Crystal	Space group	Method	Formation energy [eV/atom]
Ca3InSn3	C2/m, No. 12	DFT (r2SCAN)	-0.6